DFT results

With SevenNet-l3i5 (machine-learned potential), we obtain for InScN2 [P-3m1] (P-3m1 order with 25% unlike pairs) an energy relative to the P-3m1 ordering with 50% unlike pairs of -8.981 meV atom⁻¹.